Simulation summary

- SrTiGe3 (space group P63/mmc): DFT-r2SCAN abs. cross section per particle volume (small sphere in water, 400–700 nm) 12 μm²/μm³, abs. cross section per particle volume (small sphere in water, 700–1350 nm) 4.8 μm²/μm³
- tetragonal Sc5CS4 (space group I4/m): DFT-r2SCAN abs. cross section per particle volume (small sphere in water, 400–700 nm) 16 μm²/μm³, abs. cross section per particle volume (small sphere in water, 700–1350 nm) 24 μm²/μm³
- Nb4MoSn2Si (space group I4/mcm): DFT-r2SCAN abs. cross section per particle volume (small sphere in water, 400–700 nm) 14 μm²/μm³, abs. cross section per particle volume (small sphere in water, 700–1350 nm) 4.0 μm²/μm³
- hexagonal LiCd3 (space group P6_3/mmc): DFT-r2SCAN abs. cross section per particle volume (small sphere in water, 400–700 nm) 8.5 μm²/μm³, abs. cross section per particle volume (small sphere in water, 700–1350 nm) 2.6 μm²/μm³
- tetragonal La2RhPd3Si4 (space group P-4m2): DFT-r2SCAN abs. cross section per particle volume (small sphere in water, 400–700 nm) 21 μm²/μm³, abs. cross section per particle volume (small sphere in water, 700–1350 nm) 7.2 μm²/μm³
- rhombohedral La3MgZn4 (space group R-3m): DFT-r2SCAN abs. cross section per particle volume (small sphere in water, 400–700 nm) 20 μm²/μm³, abs. cross section per particle volume (small sphere in water, 700–1350 nm) 4.6 μm²/μm³
- orthorhombic TiCoAl2 (space group Cmcm): DFT-r2SCAN abs. cross section per particle volume (small sphere in water, 400–700 nm) 14 μm²/μm³, abs. cross section per particle volume (small sphere in water, 700–1350 nm) 5.7 μm²/μm³
- monoclinic TaNb4In (space group C2/m): DFT-r2SCAN abs. cross section per particle volume (small sphere in water, 400–700 nm) 13 μm²/μm³, abs. cross section per particle volume (small sphere in water, 700–1350 nm) 4.3 μm²/μm³
- cubic CaNi4Sb12 (space group Im-3): DFT-r2SCAN abs. cross section per particle volume (small sphere in water, 400–700 nm) 12 μm²/μm³, abs. cross section per particle volume (small sphere in water, 700–1350 nm) 4.5 μm²/μm³
- hexagonal Hf3C2P (space group P6_3/mmc): DFT-r2SCAN abs. cross section per particle volume (small sphere in water, 400–700 nm) 14 μm²/μm³, abs. cross section per particle volume (small sphere in water, 700–1350 nm) 7.4 μm²/μm³
- trigonal Mo3Te2S4 (space group P3m1): r2SCAN+rVV10 abs. cross section per particle volume (small sphere in water, 400–700 nm) 6.3 μm²/μm³, abs. cross section per particle volume (small sphere in water, 700–1350 nm) 1.3 μm²/μm³
- rhombohedral Sc4Pd3Au (space group R-3m): DFT-r2SCAN abs. cross section per particle volume (small sphere in water, 400–700 nm) 31 μm²/μm³, abs. cross section per particle volume (small sphere in water, 700–1350 nm) 6.7 μm²/μm³